Computed values

At the r²SCAN level, NiGeAs4 (P21/c) shows a R(450 nm) of 59 %, a R(550 nm) of 58 %, a R(633 nm) of 57 % and a R(650 nm) of 56 %. At the HSE06 level, IrY2Si (Amm2, #38) shows a lowest zone-center optical phonon frequency (negative if imaginary) of 89.19 cm^-1. According to HSE06, mobile holes (h⁺) in zircon dysprosium vanadate has a thermoelectric power at 900 K and a carrier density of 1e+18 cm⁻³ of 876 μV/K, a thermoelectric power at 900 K and a carrier density of 1e+19 cm⁻³ of 678 μV/K, a thermoelectric power at 900 K and a carrier density of 1e+20 cm⁻³ of 479 μV/K and a thermoelectric power at 900 K and a carrier density of 1e+21 cm⁻³ of 284 μV/K. At the r²SCAN level, NaMg2AlS4 (I-42m) shows a conduction-band effective mass of 0.30 m₀. According to MGGAC, CaCsSbCl6 (P312, #149) has a strong optical absorption onset E_onset at 10 μm⁻¹ of 4.191 eV, a reflectance R at λ = 589 nm of 7.700 %, a RI at 589 nm of 1.768, an extinction coefficient k at 589 nm of 0.000, a RI at 193 nm of 2.075 and an extinction coefficient k at 193 nm of 0.655. At the HSE06 level, Au2PtY (P4/mmm, #123) shows a computed energy band gap of 0.00 eV. According to r²SCAN, Ag2Au4Zn (Cmmm) has an electron occupation of the 4d subshell per silver atom of 9.9, a mean energy of the filled silver 4d states measured from the Fermi level of -4.57 eV, an electron occupation of the 5d subshell per gold atom of 9.8, a mean energy of the filled gold 5d states measured from the Fermi level of -4.56 eV, an electron occupation of the 3d subshell per zinc atom of 10 and a mean energy of the filled zinc 3d states measured from the Fermi level of -7.94 eV. According to HSE06, Mg2BiLi3O6 (C2/m, #12) has a computed energy band gap of 3.73 eV. At the r²SCAN level, Cu4IrHf (F-43m, #216) shows an ε2 at 3 eV excluding the intraband (Drude) term of 19 and an ε2 at 5 eV excluding the intraband (Drude) term of 8.4. At the HSE06 level, Zr2GeC MAX phase shows a computed energy band gap of 0.00 eV. According to r²SCAN, HfSr4O6 (R-3c, #167) has an energy above the convex hull of 66 meV/atom, a cohesive energy of 6.00 eV per atom, a density ρ of 6.02 g cm⁻³ and a formation energy with SOC of -3.216 eV per atom. According to r²SCAN, the (001) surface of YFe5B2 (Immm) has a surface energy γ of 2.33 J m⁻².